DFT results

r2SCAN+rVV10 gives AmCdBi2 (I4/mmm) an E$_{coh}$ of 2.77 eV per atom, a D(E$_{F}$) of 0.40 per eV per atom, a band value of the electronic specific heat coefficient of 3.76 mJ/(mol K²), a theoretical density of 11.32 g/cm³ and an E$_{form}$ (SOC) of -0.471 eV per atom.

DFT-r2SCAN gives CdIn$_{5}$Ga$_{4}$ (P4/mmm) an E$_{coh}$ of 2.35 eV per atom, a D(E$_{F}$) of 0.36 per eV per atom, a band value of the electronic specific heat coefficient of 8.6 mJ/(mol K²) and a theoretical density of 7.12 g/cm³.